First-principles data

trigonal SiO$_{2}$(10$\bar{1}$0) deposited on SiC(110) (F$\bar{4}$3m) was studied in r2SCAN+rVV10, where its minimum distance across the interface d$_{min}$ equals 1.51 Å.
Ti$_{2}$VSn (space group P4/mmm) was studied in r2SCAN, where its incompressibility equals 112 GPa.